Crystal, Symmetry, System, Method, Remark, Result
B2 MnPd, Pm-3m, "-3% biaxial strain in the (111) plane, other dimensions held", DFT-PBEsol, not the ground state; doubtful, average band velocity magnitude at E_F 4.681 10⁵ m/s
PtSb2, Fm-3m, -, DFT-PBEsol, doubtful, average band velocity magnitude at E_F 6.660 10⁵ m/s
Pd2PtSn, P4/mmm, (001) in-plane biaxial strain of -1.5%, HISS, -, average band velocity magnitude at E_F 3.599 10⁵ m/s; E_strained − E_unstrained 6.247 meV atom⁻¹; mean in-plane stress σ_∥ (positive = tensile) -4.400 GPa
AuSn2In, P4/mmm, -, DFT (r2SCAN), doubtful, average band velocity magnitude at E_F 12.05 10⁵ m/s